Simulation summary

orthorhombic In₄As₃P (Pmm2, #25) | r²SCAN + SOC (remark: The undoped crystal's own electrons and holes change the coefficient by 10 μV/K or more up to 10¹⁸ per cm³ at 600 K and up to 10¹⁹ at 900 K, and the second set's often at heavier doping and lower temperature too. Those values, of which some even have their sign reversed, hang on the gap, and on giving electrons and holes the same relaxation time. r2SCAN usually makes a gap too narrow. HSE06 gives these bands a gap of 0.59 eV) | undoped Seebeck coefficient (900 K) -129 μV/K